Computed values

## Y2PdAg (P21/m)
r²SCAN results
energy above hull: 7 meV/atom
cohesive energy: 4.42 eV/atom
states at Fermi level: 0.54 per eV per atom
unenhanced Sommerfeld coefficient: 5.08 mJ/(mol K²)
density: 6.94 g/cm³

## Sc5O6 (C2/m)
r²SCAN results
energy above hull: 82 meV/atom
cohesive energy: 6.81 eV/atom
states at Fermi level: 0.36 per eV per atom
unenhanced Sommerfeld coefficient: 9.2 mJ/(mol K²)
density: 4.19 g/cm³